Calculated properties

- SrMgS2 (P4/mmm): r2SCAN+rVV10 unit cell volume (Z = 1) 92.21 Å³, volume per atom 23.05 Å³
- ZrMoSi4C6 (Pmm2): hybrid DFT (HSE06) unit cell volume 139.0 Å³, number of formula units Z 1